amorphous indium-gallium-zinc-oxygen (14.3 at.% In, 14.3 at.% Ga, 14.3 at.% Zn and 57.1 at.% O), oxygen-site sulfur
functional: HSE06
remark: this method failed its lab check; a learned potential made the glass
standard deviation over sites of the transition level above valence band (+2/+1): 0.39 eV
standard deviation over sites of the transition level above valence band (+1/0): 0.21 eV
standard deviation over sites of the transition level above valence band (+2/0): 0.25 eV

amorphous gallium-oxygen (40 at.% Ga and 60 at.% O), gallium-site silicon
functional: HSE06
remark: this method failed its lab check; a learned potential made the glass; only 3 of 6 sites gave a value; often metastable
standard deviation over sites of the transition level above valence band (+1/-1): 0.27 eV

amorphous lanthanum-hafnium-oxygen (18.2 at.% La, 18.2 at.% Hf and 63.6 at.% O), hafnium-site boron
functional: HSE06
remark: this method failed its lab check; a learned potential made the glass; the carrier often lies away from the defect
standard deviation over sites of the transition level above valence band (0/-1): 0.14 eV

amorphous silicon-nitrogen-oxygen (40 at.% Si, 40 at.% N and 20 at.% O), gold in an interstitial position
functional: HSE06
remark: this method failed its lab check in oxides; a learned potential made the glass
standard deviation over sites of the transition level above valence band (+1/0): 0.33 eV
standard deviation over sites of the transition level above valence band (0/-1): 0.40 eV
standard deviation over sites of the transition level above valence band (+1/-1): 0.33 eV

amorphous LaAlO3, Sb on Al's site
functional: HSE06
remark: this method failed its lab check; a learned potential made the glass
standard deviation over sites of the transition level above valence band (+2/+1): 0.48 eV
standard deviation over sites of the transition level above valence band (+1/0): 0.29 eV
standard deviation over sites of the transition level above valence band (0/-1): 0.27 eV
standard deviation over sites of the transition level above valence band (+2/0): 0.38 eV

amorphous Si₃N₄, silicon-site yttrium
functional: HSE06
remark: this method failed its lab check in oxides; a learned potential made the glass; the carrier often lies away from the defect
standard deviation over sites of the transition level above valence band (0/-1): 0.27 eV